Calculated properties

We ran PBE0 on filled skutterudite CeFe4P12 in Im-3 and found that its isotropic shear modulus is 145 GPa, its polycrystalline Young's modulus E is 335 GPa, its polycrystalline Poisson's ratio ν is 0.160, its elastic constant C11 is 372 GPa, its elastic constant C12 is 61.0 GPa and its elastic constant C13 is 61.0 GPa.